Calculated properties

Q: What does rSCAN give for rhombohedral Ca2AuO2Cl (R-3m, no. 166) ((0001) biaxial strain, ε = +2%)?
A: The mean electron effective mass is 0.60 m_e.

Task: estimate the r2SCAN meta-GGA result for beta-Nb3Br8 (remark: the highest of several in any direction; with PBEsol+U's ε∞).
Answer: LO phonon at Γ 299 cm⁻¹